Simulation summary

With vdW-DF-cx, we obtain for lithium azide (LiN3) [No. 12] a volume of the conventional unit cell of 86.48 Å³, a number of atoms in the cell of 8 and a volume per atom of 10.81 Å³.
Calculations on BiO6Pb2Sc [No. 38] with r2SCAN yield a volume of the conventional unit cell (Z = 2) of 293.6 Å³.